Calculated properties

Task: estimate the r2SCAN+rVV10 result for CaIn2SnBi2 (space group Pmc21, no. 26).
Answer: Re(ε) at 633 nm -10 and optical dielectric constant (imaginary part, 633 nm) 29